Computed values

r²SCAN+rVV10 predicts that TlAgTeO3 [Iba2] has a C44 of 8.2 GPa, a C55 of 15.0 GPa and a C66 of 8.7 GPa.
DFT-r2SCAN predicts that interstitial B diffusion in gallium arsenide (singly positive) has a 3D migration barrier of 0.74 eV.
DFT-HSE06 predicts that a pair made of a Ta-for-Hf substitution and a Ga-for-Hf substitution in HZO [Pc] (ordered alloy) (remark: the host may rearrange around Ga_Hf–Ta_Hf(+2); shallow levels aren't counted) has a maximum stable defect charge q of 2 e.
r²SCAN+rVV10 gives TaSeS [R3m] a tantalum 5d density of states at the Fermi energy per eV per tantalum atom of 1.14, a selenium 4p density of states at the Fermi energy per eV per selenium atom of 0.12 and a sulfur 3p density of states at the Fermi energy per eV per sulfur atom of 0.21.
DFT-r2SCAN gives Lu3Co [Pnma] a principal component of the electric field gradient at the cobalt site of -4.08 ×10²¹ V/m², an EFG asymmetry (Co) of 0.97, a Co quadrupolar coupling constant C_Q (absolute value) of 41.4 MHz and a highest Co NQR frequency of 7.98 MHz.
DFT-r2SCAN gives SrYIrO6 [P-31c] a ΔH_f of -2.07 eV atom⁻¹.
PET-MAD-S 1.6+D3(BJ) (machine-learned potential) gives a nanosheet of BiSF [P3m1] (2-layer slab) a cleavage energy E_cl of 0.47 J/m².
DFT-r2SCAN gives Na6Pb3P4S16 [R3m] an in-plane electron effective mass m*_ab of 2.6 m_0 and an electron effective mass along the c axis of 0.99 m_0.
r²SCAN+rVV10 with HSE06 band edges predicts that the Ca2ZnN2(110) [I4/mmm]/BiVO4(110) [C2/c] interface has a VBO (film relative to the substrate) of 1.98 eV.
rVV10 gives Dy4GaSbS9 [Aea2] (remark: 4f levels left out) a calculated E_g of 2.14 eV. Experiment gives Dy4GaSbS9 (Aea2) a band gap of 2.58 eV (orthorhombic).
r²SCAN with HSE06 band edges gives the ZrN/Si(110) contact (remark: this method failed its lab check) an electron injection barrier of 0.52 eV and a hole injection barrier of 0.60 eV.
DFT-r2SCAN predicts that Ti5NbIr6 [Immm] has a principal component of the electric field gradient at the niobium site of 3.57 ×10²¹ V/m², a Nb quadrupolar coupling constant C_Q (absolute value) of 27.6 MHz and a highest Nb NQR frequency of 4.58 MHz.